Simulation summary

monoclinic Zr2Ni7 (C2/m, no. 12)
functional: DFT (r2SCAN)
density of states at the Fermi energy: 0.79 per eV per atom

orthorhombic Cs2Te5 (Cmcm, no. 63)
functional: r²SCAN + spin-orbit coupling
remark: The undoped crystal's own electrons and holes change the coefficient by 10 μV/K or more up to 10¹⁸ per cm³ at 600 K and up to 10¹⁹ at 900 K, and the second set's often at heavier doping and lower temperature too. Those values, of which some even have their sign reversed, hang on the gap, and on giving electrons and holes the same relaxation time. r2SCAN usually makes a gap too narrow. HSE06 gives these bands a gap of 0.83 eV
intrinsic c-axis conductivity per unit relaxation time (σc/τ) at T = 300 K: 7.8e-05 ×10¹⁸ per Ω m s
intrinsic c-axis conductivity per unit relaxation time (σc/τ) at T = 600 K: 0.023 ×10¹⁸ per Ω m s
intrinsic c-axis conductivity per unit relaxation time (σc/τ) at T = 900 K: 0.19 ×10¹⁸ per Ω m s

tetragonal Au2InGaTe4 (I-4, no. 82)
functional: r²SCAN+rVV10
bulk modulus B0: 54 GPa

amorphous Si67Ti20Li13 oxide
functional: r²SCAN+rVV10
remark: a learned potential made the glass
specific mass: 2.49 g cm⁻³